Calculated properties

At the DFT (r2SCAN) level, Mo26Au [Im-3m] shows a volume of the unit cell (54 atoms) of 848.9 Å³ and a volume per atom of 15.72 Å³.
At the DFT (r2SCAN) level, SiC2N4 [Pn-3m] shows a volume of the unit cell (14 atoms) of 293.1 Å³ and a volume per atom of 20.93 Å³.
At the r2SCAN+rVV10 level, Ba6PSe4 [Cmcm] shows a cell volume (Z = 4) of 1641 Å³ and a volume per atom of 37.29 Å³.
At the MACE-MPA-0 (machine-learned potential) level, Pd3In5Al [P3m1] shows a cell volume (Z = 1) of 196.2 Å³.
At the DFT (r2SCAN) level, BaZr2P3 [P-3m1] shows a volume of the unit cell (6 atoms) of 134.9 Å³.
According to B3LYP, PdTe2 [P-3m1] has a unit cell volume of 83.79 Å³, a number of atoms in the cell of 3 and a volume per atom of 27.93 Å³.
At the PBE+U level, MgFe3Hg3O8 [C2/m] shows a cell volume (Z = 2) of 378.3 Å³.
At the DFT-PBEsol level, IrCo4Al5 [P4/mmm] shows a unit-cell volume of 117.1 Å³ and a number of formula units Z of 1.
At the DFT (r2SCAN) level, In6As5Sb [P3m1] shows a conventional cell volume (Z = 1) of 355.4 Å³.
At the hybrid DFT (HSE06) level, HfPd [P4/nmm] shows a unit cell volume of 73.33 Å³, a number of atoms in the cell of 4 and a volume per atom of 18.33 Å³.
According to MACE-MPA-0 (machine-learned potential), CoPt4 [I4/m] has a volume of the conventional unit cell (10 atoms) of 149.0 Å³.
According to SevenNet-0 (machine-learned potential), Lu2Ga2SiGe3O14 [C2/m] has a volume of the conventional unit cell (44 atoms) of 450.6 Å³.
At the PET-OMAD-S (machine-learned potential) level, Cd4SeTe3 [P3m1] shows a unit cell volume of 261.4 Å³ and a number of formula units Z of 1.
At the HSEsol level, LaNiO3 [R-3c] shows a unit cell volume (hexagonal axes) of 327.0 Å³ and a number of atoms in the cell of 30.
According to PET-OMat-S (machine-learned potential), MgNiTi4O8 [F-43m] has a cell volume V of 624.8 Å³ and a number of atoms in the cell of 56.
According to DFT (r2SCAN), MnRu6Ga5 [Cmmm] has a cell volume (24 atoms) of 321.8 Å³.
According to DFT-PBE, 4H-Ge [P63/mmc] has a conventional cell volume (8 atoms) of 191.6 Å³.
At the DFT (r2SCAN) level, InAl2As3 [P3m1] shows a unit cell volume (6 atoms) of 148.0 Å³.
According to hybrid DFT (HSE06), Cu2GeS3 [Imm2] has a unit cell volume (Z = 2) of 223.6 Å³ and a volume per atom of 18.63 Å³.
According to DFT (r2SCAN), Pb2TiSnO6 [P4/mmm] has a cell volume V of 128.6 Å³, a number of formula units Z of 1 and a volume per atom of 12.86 Å³.
According to PBE+D3(BJ), 1T-VTe2 [P-3m1] has a cell volume of 69.89 Å³ and a number of formula units Z of 1.
At the DFT (r2SCAN) level, Ca3N2 [C2/m] shows a conventional cell volume (30 atoms) of 513.6 Å³ and a volume per atom of 17.12 Å³.
At the DFT (r2SCAN) level, Be4O2(CON2) [Amm2] shows a volume of the unit cell of 143.6 Å³ and a number of atoms in the cell of 20.
At the r2SCAN+U level, Cu16Cd7CoO32 [C2] shows a unit cell volume of 1179 Å³ and a number of formula units Z of 2.